Computed values

CuSnF5 (C2/c, no. 15) / DFT-r2SCAN / D_calc 4.45 g cm⁻³
Al2NbVO8 (F-43m, no. 216), 1/1 SL / DFT-HSE06 / D_calc 3.913 g cm⁻³ / mean nearest-neighbour (NN) spacing 1.745 angstrom / length of lattice vector a 8.209 angstrom / average distance from V to its 4 nearest neighbors 1.723 angstrom / average distance from Nb to its 4 nearest neighbors 1.819 angstrom
amorphous In71W16Mg13 oxide / r2SCAN+rVV10 (remark: a learned potential made the glass) / material density 6.69 g cm⁻³
ZrMn3Pd12 (P4/mmm, no. 123) / DFT-r2SCAN / D_calc 10.49 g cm⁻³ / decomposition energy ΔEd (compound minus competing phases) 5 meV per atom / cohesive energy per atom 4.52 eV atom⁻¹ / density of states at the Fermi level 0.62 per eV per atom
RbPdCd3 (R-3m) / r2SCAN+rVV10 / D_calc 6.29 g cm⁻³ / decomposition energy ΔEd (compound minus competing phases) 68 meV per atom / cohesive energy per atom 2.02 eV atom⁻¹ / density of states at the Fermi level 0.40 per eV per atom
Ta6Mo12Ga5AlB24 (Pmm2, no. 25) / DFT-r2SCAN / D_calc 9.62 g cm⁻³ / decomposition energy ΔEd (compound minus competing phases) 24 meV per atom / cohesive energy per atom 6.40 eV atom⁻¹ / density of states at the Fermi level 0.25 per eV per atom
amorphous germanium-antimony-sulfur (31 at.% Ge, 11 at.% Sb and 58 at.% S) / r2SCAN+rVV10 (remark: a learned potential made the glass) / material density 3.48 g cm⁻³
ordered Pt3Si0.25Ge0.75 (Cm, no. 8) / DFT-r2SCAN / D_calc 17.56 g cm⁻³ / mean nearest-neighbour (NN) spacing 2.443 angstrom / length of lattice vector a 7.918 angstrom / b lattice parameter 7.882 angstrom / cell parameter along the c axis 7.844 angstrom / lattice angle β of the conventional cell 92.23 degrees
SrCuMnS3 (P21/m) / DFT-r2SCAN / D_calc 4.35 g cm⁻³
3R-niobium diselenide / vdW-DF-cx / D_calc 6.51 g cm⁻³ / decomposition energy ΔEd (compound minus competing phases) 7 meV per atom / density of states at the Fermi level 0.93 per eV per atom [measured: NbSe2 (2H, P63/mmc): density 6.3 g/cm³]
CdTiN2 (I-42d, no. 122) / DFT-PBEsol / D_calc 5.720 g cm⁻³ / mean nearest-neighbour (NN) spacing 2.001 angstrom / length of lattice vector a 4.877 angstrom / cell parameter along the c axis 9.191 angstrom / mean Cd-site bond distance (CN = 4) 2.252 angstrom
RbK3Po2 (P-4m2) / DFT-r2SCAN / D_calc 3.401 g cm⁻³ / mean nearest-neighbour (NN) spacing 3.654 angstrom / length of lattice vector a 5.985 angstrom / cell parameter along the c axis 8.462 angstrom / average distance from K to its 4 nearest neighbors 3.654 angstrom / average distance from Rb to its 4 nearest neighbors 3.697 angstrom
Ag8Al7RhO16 (P-3m1) / r2SCANh / D_calc 6.57 g cm⁻³ / decomposition energy ΔEd (compound minus competing phases) 2 meV per atom
WMo2Te6 (P21/m, no. 11) / r2SCAN+rVV10 / D_calc 8.04 g cm⁻³ / decomposition energy ΔEd (compound minus competing phases) 9 meV per atom / cohesive energy per atom 4.17 eV atom⁻¹ / density of states at the Fermi level 0.17 per eV per atom
Sr3Al3N5 (P-1) / r2SCAN+rVV10 / D_calc 4.30 g cm⁻³ / decomposition energy ΔEd (compound minus competing phases) -3 meV per atom / cohesive energy per atom 5.08 eV atom⁻¹
Y2O2Te (P-3m1) / r2SCAN+rVV10 / D_calc 5.96 g cm⁻³ / cohesive energy per atom 6.59 eV atom⁻¹